compound, symmetry, theory, result
Ba2MgSeO6, Fm-3m, HSE06, calculated band gap 2.66 eV
Gd3YO6, Ia-3, "r2SCAN, with HSE06's ε∞", static dielectric constant 13.7
MgMnGa, P2_1/m, r2SCAN, largest spin moment within a sphere 3.75 μB
Zn2In, P6_3/mmc, r2SCAN, states at the Fermi level per eV per atom of its element (Zn 3d) 0.009; states at the Fermi level per eV per atom of its element (In 5s) 0.15; states at the Fermi level per eV per atom of its element (In 5p) 0.37